Simulation summary

| Compound | Symmetry | Theory | Total spin moment per formula unit [μB] |
|---|---|---|---|
| BaNH | Pnna | DFT-HSE06 | 0.00 |